We ran DFT-r2SCAN on MgAl6GeP8 [Pmn21] and found that its unit cell volume is 669.4 Å³, its number of formula units Z is 2 and its volume per atom is 20.92 Å³.
When La3AlO [P4/mmm] is calculated with MACE-MPA-0 (machine-learned potential), the unit cell volume (Z = 1) is 122.0 Å³.
When Lu2Se3 [C2/m] is calculated with DFT-r2SCAN, the unit cell volume (20 atoms) is 540.7 Å³.
When SrCoCrF7 [C2] is calculated with PBE+U, the unit cell volume (40 atoms) is 527.2 Å³.
We ran rVV10 on NiSe6I2 [P-1] and found that its unit cell volume is 255.6 Å³ and its number of atoms in the cell is 9.
We ran DFT-r2SCAN on NiPt3Zn4 [P2/m] and found that its unit cell volume (8 atoms) is 108.9 Å³.
We ran DFT-HSE06 on Ti9Cd3CN2 [P-3m1] and found that its unit cell volume is 217.2 Å³ and its number of atoms in the cell is 15.
We ran r2SCAN+rVV10 on Cd2ScIn5O10F2 [I212121] and found that its unit cell volume is 1057 Å³ and its number of atoms in the cell is 80.
We ran r2SCAN+D3(BJ) on Ca2Ir4InGe3 [P-4m2] and found that its unit cell volume is 184.2 Å³ and its number of formula units Z is 1.
When GeBi2S2Te2 [I-4m2] is calculated with DFT-PBE, the unit cell volume (Z = 2) is 402.3 Å³.
We ran DFT-r2SCAN on Mn5Fe [Cmmm] and found that its unit cell volume is 162.1 Å³, its number of formula units Z is 2 and its volume per atom is 13.51 Å³.
When ordered Sn1.5Ge0.5N [P63/mmc] is calculated with DFT-r2SCAN, the unit cell volume (12 atoms) is 204.3 Å³.
When PtPb4 [Ccce] is calculated with DFT-r2SCAN, the unit cell volume (Z = 4) is 553.2 Å³.
We ran DFT-r2SCAN on CaPd4In8 [I4/mmm] and found that its unit cell volume (26 atoms) is 532.5 Å³.
We ran PET-OMAD-S (machine-learned potential) on BaMgPd2Ag2 [P-3m1] and found that its unit cell volume (6 atoms) is 132.0 Å³.
When Sr6N3H2Br [P-3m1] is calculated with r2SCANh, the unit cell volume (12 atoms) is 255.7 Å³.
We ran DFT-PBE on ordered CuTa0.5Nb0.5O3 [R3] and found that its unit cell volume (hexagonal axes) is 339.6 Å³, its number of atoms in the cell is 30 and its volume per atom is 11.32 Å³.
We ran PET-OMat-S (machine-learned potential) on Hf5Ge3 [P63/mcm] and found that its unit cell volume is 307.3 Å³, its number of atoms in the cell is 16 and its volume per atom is 19.20 Å³.
When Mn3(SeO3)3·H2O [P-1] is calculated with r2SCAN+U, the unit cell volume is 510.8 Å³, the number of atoms in the cell is 36 and the volume per atom is 14.19 Å³.
We ran PET-OMat-S (machine-learned potential) on Co4AlIn2Ge [Pmmm] and found that its unit cell volume (8 atoms) is 110.1 Å³.
When GeSi3 [P-4m2] is calculated with DFT-PBEsol, the unit cell volume is 82.56 Å³ and the number of formula units Z is 1.
We ran optPBE-vdW on Na2HPS4 [Cm] and found that its unit cell volume (Z = 2) is 364.7 Å³ and its volume per atom is 22.79 Å³.
When ordered W0.375Mo0.625 [Imm2] is calculated with DFT-HSE06, the unit cell volume is 249.0 Å³ and the number of atoms in the cell is 16.
When TaNi [P4/mmm] is calculated with DFT-PBEsol, the unit cell volume is 27.71 Å³ and the number of atoms in the cell is 2.
We ran DFT-r2SCAN on BaMo2P2 [I4/mmm] and found that its unit cell volume is 209.4 Å³, its number of atoms in the cell is 10 and its volume per atom is 20.94 Å³.
When Ga2Al2GeO8 [C2/m] is calculated with PET-OMAD-S (machine-learned potential), the unit cell volume (26 atoms) is 268.3 Å³.
We ran DFT-r2SCAN on NiGe2 [Fm-3m] and found that its unit cell volume is 183.5 Å³ and its number of atoms in the cell is 12.
When Ca8As [P-3m1] is calculated with DFT-r2SCAN, the unit cell volume is 379.4 Å³ and the number of atoms in the cell is 9.
When CaEu2Al6Ge6 [P-31m] is calculated with DFT-PBEsol, the unit cell volume (15 atoms) is 319.3 Å³.
We ran HISS+SOC on Li2ZrCoCu2Al3 [Amm2] and found that its unit cell volume (18 atoms) is 263.5 Å³.
When NbFeCoSi [F-43m] is calculated with CHGNet 0.3.0 (machine-learned potential), the unit cell volume is 201.0 Å³ and the number of atoms in the cell is 16.
When Pb2CrO4 [I41/acd] is calculated with PBE+U, the unit cell volume is 799.1 Å³ and the number of formula units Z is 8.